hexagonal Hf₂GaN(101̄0) slab [P6₃/mmc, hexagonal], 13.8 Å slab by HSE12 -> density of states N(E) averaged over approximately E_F ± 0.2 eV 0.322 states/eV per atom
Al5SeS4 [Immm], on the lattice of Sc5SeS4 by r2SCAN -> density of states N(E) averaged over approximately E_F ± 0.2 eV 0.404 states/eV per atom
tetragonal Ta₂NbGa₂ [P4/mbm, tetragonal] by LAK -> density of states N(E) averaged over approximately E_F ± 0.2 eV 0.293 states/eV per atom
orthorhombic RuNiCu [Imm2, orthorhombic], uniaxial [010] strain of +2.4%, laterally clamped by optB88-vdW -> density of states N(E) averaged over approximately E_F ± 0.2 eV 1.649 states/eV per atom, ⟨v_F⟩ 1.943 10⁵ m/s, total energy per atom referenced to zero strain 5.866 meV per atom, σ (uniaxial, tension positive) 5.442 GPa